crystal, method, remark, result
hexagonal Nb2GaC (10-10) on tetragonal InGaSb2 (100) [zincblende (110)], r2SCAN+rVV10 with HSE06 band edges, this method failed a lab check: a barrier's change between two metals on one substrate, electron injection barrier 0.01 eV; hole injection barrier 0.10 eV
cubic Al (111) on monoclinic SrGeO3 (10-1), r2SCAN+rVV10 with HSE06 band edges, this method failed a lab check: a barrier's change between two metals on one substrate, electron injection barrier 0.516 eV; hole injection barrier 4.75 eV
1L α-In2Se3 (octahedral In down)/Pt (100) interface, r2SCAN+rVV10 with HSE06 band edges, "the sheet didn't stay whole; this method failed a lab check: a barrier's change between two contacts, against spectra", electron injection barrier 0.239 eV; hole injection barrier 1.299 eV
ScRh3 on AlN(000-1), r2SCAN with HSE06 band edges, this method failed its lab check, electron injection barrier 1.34 eV; hole injection barrier 4.27 eV
cubic Au (110) on hexagonal SrCuAs (10-10), r2SCAN+rVV10 with HSE06 band edges, this method failed a lab check: a barrier's change between two metals on one substrate, electron injection barrier 0.70 eV; hole injection barrier -0.18 eV
tetragonal Fe2B (101) on orthorhombic Ca2GeO4 (100), r2SCAN+rVV10 with HSE06 band edges, this method failed a lab check: a barrier's change between two metals on one substrate, electron injection barrier 1.69 eV; hole injection barrier 3.77 eV
cubic TaN (100) on monoclinic Ga2Se3 (010), r2SCAN+rVV10 with HSE06 band edges, this method failed a lab check: a barrier's change between two metals on one substrate, electron injection barrier 0.81 eV; hole injection barrier 1.25 eV
interface between La (001) and BaO-ended BaZrO3 (001), r2SCAN+rVV10 with HSE06 band edges, -, electron injection barrier 0.33 eV
Zr2Cu/InP (001) contact, r2SCAN with HSE06 band edges, this method failed its lab check, electron injection barrier 0.13 eV; hole injection barrier 1.21 eV
Sr/c-BN (110) contact, r2SCAN with HSE06 band edges, this method failed its lab check, electron injection barrier 1.60 eV; hole injection barrier 4.18 eV
"HfSi2 on Si(110), with segregated Sr", r2SCAN with HSE06 band edges, this method failed its lab check, electron injection barrier 0.65 eV; hole injection barrier 0.47 eV
Fm-3m LaS(100) on P63/mmc BN(0001), r2SCAN+rVV10 with HSE06 band edges, this method failed a lab check: a barrier's change between two metals on one substrate, electron injection barrier 0.687 eV; hole injection barrier 4.83 eV
tetragonal CrO2 (110) on hexagonal InN (11-20), r2SCAN+rVV10 with HSE06 band edges, this method failed a lab check: a barrier's change between two metals on one substrate, electron injection barrier -0.12 eV; hole injection barrier 0.80 eV
interface between Pd (001) and SrO-ended SrTiO3 (001), r2SCAN+rVV10 with HSE06 band edges, -, electron injection barrier 1.50 eV
monoclinic Pd7Se2 (001) on cubic SrS (100), r2SCAN+rVV10 with HSE06 band edges, this method failed a lab check: a barrier's change between two metals on one substrate, electron injection barrier 1.71 eV; hole injection barrier 1.70 eV
interface between CuPd (110) and SnO2 (110), r2SCAN+rVV10 with HSE06 band edges, -, electron injection barrier 0.107 eV
cubic Mo3Ga (110) on monoclinic MgWO4 (010), r2SCAN+rVV10 with HSE06 band edges, this method failed a lab check: a barrier's change between two metals on one substrate, electron injection barrier 0.448 eV; hole injection barrier 4.37 eV
hexagonal WN (0001) on HfO2 (011) (Pbca), r2SCAN+rVV10 with HSE06 band edges, this method failed a lab check: a barrier's change between two metals on one substrate, electron injection barrier 1.30 eV; hole injection barrier 4.71 eV
a-Si0.6Mg0.4O0.97N0.42 on top of GaN, r2SCAN with hybrid band edges, a learned potential made the glass; this method failed a lab check: barrier for electrons, conduction band discontinuity ΔE_c (positive if higher in Si0.6Mg0.4O0.97N0.42) 2.735 eV
a-Si0.7Ge0.3O2 on top of GaN, r2SCAN with hybrid band edges, a learned potential made the glass; this method failed a lab check: barrier for electrons, conduction band discontinuity ΔE_c (positive if higher in Si0.7Ge0.3O2) 2.22 eV
Ta2Si/CdTe (001) contact, r2SCAN with HSE06 band edges, this method failed its lab check, electron injection barrier 0.38 eV; hole injection barrier 0.86 eV
orthorhombic V3B4 (110) on tetragonal MgTa2O6 (100), r2SCAN+rVV10 with HSE06 band edges, this method failed a lab check: a barrier's change between two metals on one substrate, electron injection barrier 1.07 eV; hole injection barrier 3.37 eV
Ba on BAs(110), r2SCAN with HSE06 band edges, this method failed a lab check: a barrier's change between two contacts on one III–V crystal; this method failed a lab check: a barrier's change between two nitrides or other such compounds on Si or Ge, electron injection barrier 1.42 eV; hole injection barrier 0.342 eV
PtSn4 on O-terminated diamond(111), r2SCAN with HSE06 band edges, this method failed its lab check, electron injection barrier 4.16 eV; hole injection barrier 1.14 eV
MgAg/Si (001) contact, r2SCAN with HSE06 band edges, this method failed its lab check, electron injection barrier 0.39 eV; hole injection barrier 0.73 eV
tetragonal In (101) on trigonal Hf2N2S (01-11), r2SCAN+rVV10 with HSE06 band edges, this method failed a lab check: a barrier's change between two metals on one substrate, electron injection barrier 0.268 eV; hole injection barrier 1.48 eV
"Ti5Si3 on Si(110), with segregated Zr", r2SCAN with HSE06 band edges, this method failed its lab check, electron injection barrier 0.26 eV; hole injection barrier 0.86 eV
Pm-3m HoRh(111) on C2/m Sc2Si2O7(010), r2SCAN+rVV10 with HSE06 band edges, this method failed a lab check: a barrier's change between two metals on one substrate; 4f levels left out, electron injection barrier 2.16 eV; hole injection barrier 4.23 eV
Re on BAs(001), r2SCAN with HSE06 band edges, this method failed a lab check: a barrier's change between two contacts on one III–V crystal; this method failed a lab check: a barrier's change between two nitrides or other such compounds on Si or Ge, electron injection barrier 1.20 eV; hole injection barrier 0.56 eV
a-Ge0.7Hf0.3O1.71N0.19 on top of InP, r2SCAN with hybrid band edges, a learned potential made the glass; this method failed its lab check, conduction band discontinuity ΔE_c (positive if higher in Ge0.7Hf0.3O1.71N0.19) 1.763 eV; valence band discontinuity ΔE_v (positive if higher in InP) 2.338 eV
hexagonal Ti2AlN (0001) on orthorhombic YF3 (010), r2SCAN+rVV10 with HSE06 band edges, this method failed a lab check: a barrier's change between two metals on one substrate, electron injection barrier 2.87 eV; hole injection barrier 7.44 eV
"cubic CoSi (100) on cubic MgO (100), coincidence cell 2", r2SCAN+rVV10 with HSE06 band edges, this method failed a lab check: a barrier's change between two metals on one substrate, electron injection barrier 2.50 eV; hole injection barrier 4.19 eV